Computed values

Task: estimate the r²SCAN with spin–orbit coupling result for electrons in CdIn2S4 [Fd-3m].
Answer: Seebeck coefficient (1e+18 cm⁻³ doping, 900 K) -395 μV/K, Seebeck coefficient (1e+19 cm⁻³ doping, 900 K) -208 μV/K and Seebeck coefficient (1e+20 cm⁻³ doping, 900 K) -91 μV/K

Q: What does r2SCAN give for Li$_3$PaSe$_6$Sn$_2$ [#12]?
A: The energy separation between the two highest valence bands is 1.03 eV.

Q: What does HSE06 give for a neutral Cu-on-Ti antisite ($\mathrm{Cu_{Ti}}$) in Al$_3$Cu$_3$Ti$_2$ [#47] (32-atom host supercell, chemical potentials taken from the elemental phases) (remark: doubtful: it includes the strain energy of another functional's geometry)?
A: The ΔE$_f$ is 0.7 eV.

Q: What does r²SCAN with HSE06 band edges give for a H self-interstitial ($\mathrm{H_{i}}$) in β-BH$_4$K?
A: The 0–0 transition energy for hole capture starting from charge state -1 is 4.43 eV, the Franck–Condon relaxation energy on hole trapping by the -1 charge state is 1.46 eV, the vertical emission energy for radiative hole capture by the -1 state is 2.97 eV and the PL band width W(300 K) for hole capture by the -1 state is 0.73 eV.

Q: What does r2SCAN give for B$_4$NbTa$_2$W [#38]?
A: The magnitude of e²qQ/h at the Nb site is 21.8 MHz, the highest NQR transition frequency for Nb is 3.53 MHz, the EFG tensor eigenvalue V$_{zz}$ for W is 10.8 ×10²¹ V/m² and the EFG asymmetry (W) is 0.25.

Task: estimate the r2SCAN result for AgS$_2$SeSrY [#63].
Answer: average energy of the polar longitudinal-optic modes 26 meV

Q: What does r2SCAN give for the (1 0 0) surface of C$_4$Hf$_5$Zr [#12]?
A: The work function φ is 3.2 eV.

Task: estimate the r2SCAN result for Hg$_2$O$_6$PbU [#148].
Answer: distance to the convex hull 91 meV/atom, cohesive energy E$_c$ 4.30 eV atom⁻¹, density 9.95 g cm⁻³ and E$_{form}$ (SOC) -1.663 eV atom⁻¹

Task: estimate the r2SCAN result for SrHf3N4 [P63/mmc].
Answer: ΔH$_f$ -1.8 eV atom⁻¹

Task: estimate the r2SCAN result for La4RuAg [F-43m].
Answer: PDOS(E$_F$) of lanthanum 5d orbitals per eV per atom of La 0.95, PDOS(E$_F$) of lanthanum 4f orbitals per eV per atom of La 0.085, PDOS(E$_F$) of ruthenium 4d orbitals per eV per atom of Ru 0.44 and PDOS(E$_F$) of silver 4d orbitals per eV per atom of Ag 0.067

Task: estimate the r2SCAN result for Li$_3$Sb$_2$Sm [#164].
Answer: absorption cross section per unit volume of a small sphere in water from 400 to 700 nm 11 μm²/μm³ and absorption cross section per unit volume of a small sphere in water from 700 to 1350 nm 2.3 μm²/μm³

Task: estimate the r²SCAN+D3(BJ) result for a free-standing 2D crystal of AsCdISr [#166] (2-layer slab).
Answer: cleavage energy E$_{cl}$ 0.2 J m-2

Q: What does r²SCAN+rVV10 with HSE06 band edges give for a TaON(11$\bar{1}$) (P2$_1$/c)/MgSe$_2$(100) (Pa$\bar{3}$) stack?
A: The valence-band offset (TaON minus MgSe$_2$) is -1.75 eV and the conduction-band offset (TaON minus MgSe$_2$) is -1.33 eV.

Q: What does r2SCAN give for Ag$_3$AuO$_2$ [#166]?
A: The average partial charge on silver by Bader partitioning is 0.54 e, the average partial charge on gold by Bader partitioning is 0.34 e and the average partial charge on oxygen by Bader partitioning is -0.98 e.

Q: What does r²SCAN with spin–orbit coupling give for electrons in the conduction band of SSiTh [#139] (remark: The undoped crystal's own electrons and holes change the coefficient by 10 μV/K or more up to 10²¹ per cm³ at 300 K, up to 10²¹ at 600 K and up to 10²¹ at 900 K, and the second set's often at heavier doping and lower temperature too. Those values, of which some even have their sign reversed, hang on the overlap, and on giving electrons and holes the same relaxation time. r2SCAN can close a real gap. HSE06 gives these bands no gap)?
A: The Seebeck coefficient (1e+18 cm⁻³ doping, 300 K) is 51 μV/K, the Seebeck coefficient (1e+19 cm⁻³ doping, 300 K) is 51 μV/K, the Seebeck coefficient (1e+20 cm⁻³ doping, 300 K) is 52 μV/K and the Seebeck coefficient (1e+21 cm⁻³ doping, 300 K) is -56 μV/K.

Task: estimate the r²SCAN+rVV10 result for CeP [#225].
Answer: scattering efficiency of the most intense Raman band 0 ×10⁻⁹ per cm per sr and spectrally integrated Raman efficiency (all bands) 0 ×10⁻⁹ per cm per sr

Task: estimate the r²SCAN+rVV10 result for C$_{14}$H$_8$I$_2$ [#15].
Answer: number of electrons in occupied 2p states per C atom 3.1, number of electrons in occupied 1s states per H atom 0.7, occupied H 1s band centre relative to the VBM -5.99 eV, number of electrons in occupied 5p states per I atom 5.0 and occupied I 5p band centre relative to the VBM -2.07 eV

Q: What does r²SCAN+rVV10 give for NaPbYCl6 [P-31c]?
A: The distance to the convex hull is 26 meV/atom, the cohesive energy E$_c$ is 3.97 eV atom⁻¹, the density is 3.49 g cm⁻³ and the E$_{form}$ (SOC) is -2.106 eV atom⁻¹.

Task: estimate the r2SCAN result for Ba$_4$F$_{14}$Zn$_3$ [#189] (remark: signs depend on the cell's orientation).
Answer: electronic term of the EO tensor element r$_{11}$ 0.18 pm/V

Q: What does r2SCAN give for CuNaO [#139]?
A: The rate of change of the band gap with pressure is 31.5 meV/GPa, the calculated band-gap deformation potential dE_g/d ln V is -1.64 eV, the calculated logarithmic volume derivative of the minimum direct bandgap is -1.46 eV and the bulk modulus is 51.9 GPa.

Task: estimate the r2SCAN result for CuHfPdZr [#38].
Answer: net magnetic moment μ 0.0 μ_B/atom

Task: estimate the BLYP result for LaO$_6$PbSb [#149] (at 5 GPa).
Answer: calculated VBM–CBM gap 2.0 eV

Q: What does r2SCAN give for CaAg2In [P63/mmc]?
A: The ω$_p$ is 5.60 eV, the root-mean-square Fermi velocity is 8.35 ×10⁵ m/s, the product of resistivity and mean free path is 13.7 ×10⁻¹⁶ Ω m², the smallest intraband plasma frequency is 4.86 eV, the ω$_p$,max is 5.94 eV and the resistivity scaling figure of merit ρλ for the best axis is 12.6 ×10⁻¹⁶ Ω m².

Task: estimate the r2SCAN result for F$_6$NaPdRb$_2$ [#139].
Answer: average palladium spin moment with its induced spin polarisation included 1 μB